Calculations on Ba16Sn7GeS32 (space group P1) with r2SCAN+rVV10 yield a unit-cell volume of 1598 Å³ and a number of atoms in the cell of 56.
With GGA-PBE, we obtain for V3Co2Si (space group Fd-3m) a unit-cell volume of 1181 Å³, a number of atoms in the cell of 96 and a volume per atom of 12.30 Å³.
With r²SCAN, we obtain for Nb2TiMo (space group F-43m) a unit cell volume (Z = 4) of 270.8 Å³.
Calculations on Dy2ThGa4 (space group Immm) with r²SCAN yield a conventional cell volume (Z = 2) of 323.1 Å³.
Calculations on YScTe2 (space group P-3m1) with r²SCAN yield a unit-cell volume of 110.8 Å³ and a number of atoms in the cell of 4.
With PET-MAD-S 1.6 (machine-learned potential), we obtain for cubic tripotassium antimonide (space group Fm-3m) a conventional cell volume of 598.6 Å³ and a number of formula units Z of 4.
Calculations on Mg5Ti3Ni2 (space group P4/mmm) with GGA-PBE yield a unit cell volume (Z = 1) of 183.5 Å³.
With MACE-MPA-0 (machine-learned potential), we obtain for YNbO4 (space group P21) a cell volume (12 atoms) of 150.4 Å³.
With rev-vdW-DF2, we obtain for ordered Mo0.5W0.5SeTe (space group P3m1) a volume of the unit cell (6 atoms) of 137.6 Å³ and a volume per atom of 22.93 Å³.
Calculations on Sc3InN4 (space group Pm-3m) with r²SCAN yield a unit-cell volume of 94.41 Å³ and a number of formula units Z of 1.
Calculations on Cu2SnTe2Se (space group Imm2) with r2SCAN+rVV10 yield a cell volume V of 317.0 Å³ and a number of formula units Z of 2.
With GGA-PBEsol, we obtain for In3GaN2As2 (space group Cmm2) a unit-cell volume of 317.0 Å³, a number of formula units Z of 2 and a volume per atom of 19.81 Å³.